At the DFT (r2SCAN) level, tetragonal Th2Ag [I4/mcm, #140] shows a unit-cell volume of 336.5 Å³ and a number of atoms in the cell of 12. At the DFT (r2SCAN) level, tetragonal Ir2MnGa [P4/mmm, #123] shows a unit-cell volume (Z = 1) of 55.48 Å³ and a volume per atom of 13.87 Å³.